Computed values

* Ta7Fe6 in R-3m, (10-11) surface, 8.4 Å film: GGA-PBEsol density of states within about 0.2 eV of the Fermi energy 1.305 states/eV per atom, spin polarisation of the electronic states near the Fermi level -13.03 %, largest local spin magnetic moment μ_spin 2.140 Bohr magnetons
* MgYCu2Ga2 in P-3m1: r2SCAN+rVV10 density of states within about 0.2 eV of the Fermi energy 0.450 states/eV per atom
* ScZr3 in Pmm2, on the lattice of YZr3: sX-LDA (remark: doubtful: the average over energy may be far from the value at the Fermi level itself, and can even change the other way) density of states within about 0.2 eV of the Fermi energy 0.777 states/eV per atom, average band velocity magnitude at E_F 3.014 10⁵ m/s
* PdCuAsSe in P4/nmm: HSE06 hybrid DFT density of states within about 0.2 eV of the Fermi energy 0.238 states/eV per atom
* NbRu2In in Fm-3m, on the lattice of HfRu2In: r2SCAN meta-GGA density of states within about 0.2 eV of the Fermi energy 0.097 states/eV per atom
* CoNi7 in Fm-3m, on the lattice of CoIr7: HISS density of states within about 0.2 eV of the Fermi energy 0.378 states/eV per atom, spin polarisation of the electronic states near the Fermi level -22.00 %, largest local spin magnetic moment μ_spin 2.389 Bohr magnetons
* TiSi2 in P6422: LDA+SOC density of states within about 0.2 eV of the Fermi energy 0.409 states/eV per atom
* Hf4TiAl3 in Fmmm, +4.5% biaxial strain in the (001) plane, other dimensions held: GGA-PBEsol density of states within about 0.2 eV of the Fermi energy 1.062 states/eV per atom, elastic strain energy 53.53 meV atom⁻¹, average in-plane normal stress (+ tensile, − compressive) 9.617 GPa
* VClBr3 in Pmn21, at 2 GPa: OFR2 density of states within about 0.2 eV of the Fermi energy 0.831 states/eV per atom, spin polarisation of the electronic states near the Fermi level 100 %, largest local spin magnetic moment μ_spin 1.042 Bohr magnetons
* MgAu2Ga in P4/mmm: GGA-PBEsol density of states within about 0.2 eV of the Fermi energy 0.282 states/eV per atom, polycrystalline shear modulus in the Voigt-Reuss-Hill approximation 15.62 GPa, Hill-averaged Young's modulus 44.66 GPa, elastic constant C11 151.8 GPa, elastic constant C12 67.48 GPa, elastic constant C13 96.85 GPa
* KIn2TiCl6 in R3, -3% uniaxial strain along [1-100]: GAM density of states within about 0.2 eV of the Fermi energy 0.691 states/eV per atom, spin polarisation of the electronic states near the Fermi level 100 %, largest local spin magnetic moment μ_spin 0.962 Bohr magnetons
* VTa8 in I4/mmm: HSE03 density of states within about 0.2 eV of the Fermi energy 1.208 states/eV per atom
* hexagonal VSi2, +0.5% biaxial strain in the (11-20) plane: DFT-LDA density of states within about 0.2 eV of the Fermi energy 0.594 states/eV per atom
* Hf2NbS5Te in Cm, -1% uniaxial strain along [100]: v2-sregTM density of states within about 0.2 eV of the Fermi energy 0.383 states/eV per atom
* Pb5Bi2OSe in P4/mmm: LAK density of states within about 0.2 eV of the Fermi energy 0.173 states/eV per atom
* MoCo3Al2 in P4/mmm, (101) surface, 5.2 Å film: BLYP density of states within about 0.2 eV of the Fermi energy 0.833 states/eV per atom
* NiSi in Pmmn, on the lattice of NiAl: DFT-LDA density of states within about 0.2 eV of the Fermi energy 0.264 states/eV per atom, average band velocity magnitude at E_F 4.540 10⁵ m/s
* PbSi2CGe2 in P3m1: r2SCAN+rVV10 density of states within about 0.2 eV of the Fermi energy 0.045 states/eV per atom
* SrCa2Au in P4mm: r2SCAN+SOC density of states within about 0.2 eV of the Fermi energy 0.809 states/eV per atom, average band velocity magnitude at E_F 3.736 10⁵ m/s
* Hf2TaAlC4 in Pmmm: GGA-PBEsol density of states within about 0.2 eV of the Fermi energy 0.129 states/eV per atom, polycrystalline shear modulus in the Voigt-Reuss-Hill approximation 176.9 GPa, Hill-averaged Young's modulus 430.0 GPa, Hill-averaged Poisson ratio 0.215, longitudinal sound velocity v_l (polycrystalline) 6.601 km/s, polycrystalline transverse sound velocity 3.977 km/s
* Ni2AuGa in P4/mmm, -2.4% biaxial strain in the (001) plane: WC density of states within about 0.2 eV of the Fermi energy 0.432 states/eV per atom, average band velocity magnitude at E_F 2.024 10⁵ m/s, elastic strain energy 10.05 meV atom⁻¹, average in-plane normal stress (+ tensile, − compressive) -5.382 GPa
* SrAlO3 in Pm-3m: r2SCAN+SOC density of states within about 0.2 eV of the Fermi energy 0.737 states/eV per atom
* Sc4Pd2AuGa in R-3m: MS1 density of states within about 0.2 eV of the Fermi energy 0.575 states/eV per atom
* Sr2ZrTaO6 in Fm-3m, -1.5% uniaxial strain along [110]: HSE12s density of states within about 0.2 eV of the Fermi energy 0.181 states/eV per atom